With DFT-r2SCAN, we obtain for amorphous Co67B12Fe11Ta10 (remark: a learned potential made the glass; some cells are partly ordered) a vibrational entropy at 300 K of 3.42 k_B per atom and a zero-point energy of 42.2 meV/atom.

Calculations on LaRu2B2 [Fddd, orthorhombic] with DFT-r2SCAN yield an energy above hull of 0.0 meV/atom, a cohesive energy of 6.37 eV/atom, a states at Fermi level of 0.38 per eV per atom, an unenhanced Sommerfeld coefficient of 4.45 mJ/(mol K²) and a density of 7.97 g/cm³.

With PBEsol+DMFT at 600 K with a fixed double counting, we obtain for VCoB3 [Cmcm, orthorhombic] a magnetic ions' share of the states at the poorer edge of the gap by DMFT, taken as 0 if there is no gap or a wide band sets it of 0.00 % and an electronic heat capacity coefficient by DMFT of 5.25 mJ/(mol K²).

With DFT-r2SCAN, we obtain for Ni55Co34Ta11 metallic glass (remark: a learned potential made the glass; some cells are partly ordered) a vibrational entropy at 300 K of 3.73 k_B per atom and a zero-point energy of 35.1 meV/atom.

With PBEsol+DMFT, we obtain for Mo2CrMn3 [R-3m] an electronic heat capacity coefficient γ of 35.718 mJ/(mol K²).

Calculations on Ga3Sn [Fm-3m] with DFT-r2SCAN yield an energy above hull of 220 meV/atom, a cohesive energy of 2.72 eV/atom, a states at Fermi level of 0.45 per eV per atom, an unenhanced Sommerfeld coefficient of 4.28 mJ/(mol K²), a density of 6.57 g/cm³ and a formation energy with spin-orbit coupling of 0.223 eV/atom.

With DFT-r2SCAN, we obtain for CuAu2PS4 [P1] an isochoric heat capacity (50 K) of 67.2 J/(mol K), an isochoric heat capacity (100 K) of 111.2 J/(mol K), an isochoric heat capacity (200 K) of 158.4 J/(mol K), an isochoric heat capacity (298 K) of 177.6 J/(mol K), an isochoric heat capacity (600 K) of 193.6 J/(mol K) and an isochoric heat capacity (1000 K) of 197.6 J/(mol K).

Calculations on Co3Se4O10Cl2 [C2/m, monoclinic] with r2SCAN+U yield a vibrational entropy (50 K) of 48 J/(mol K), a vibrational entropy (100 K) of 144 J/(mol K), a vibrational entropy (200 K) of 323 J/(mol K), a vibrational entropy (298 K) of 462 J/(mol K), a vibrational entropy (600 K) of 752 J/(mol K) and a vibrational entropy (1000 K) of 982 J/(mol K).